gallium niobate (GaNbO₄) in F-43m, No. 216 by SevenNet-0 (machine-learned potential) → lowest optical phonon at the zone centre (negative if imaginary) 44.63 cm⁻¹
Y₂ScInO in P4/mmm, No. 123 by HSE06 → lowest optical phonon at the zone centre (negative if imaginary) 106.9 cm⁻¹
Ti3Pt4 in I4/mmm, +1.6% uniaxial strain along [100], other dimensions held by PBEsol → lowest optical phonon at the zone centre (negative if imaginary) 62.45 cm⁻¹
lithium zirconium chloride (Li₂ZrCl₆) in R-3, No. 148 by r2SCAN+D3(BJ)-ATM → lowest optical phonon at the zone centre (negative if imaginary) 94.65 cm⁻¹, mean electronic relative permittivity 3.136, long-wavelength refractive index (mean over directions) 1.771, birefringence (extraordinary less ordinary index) -0.097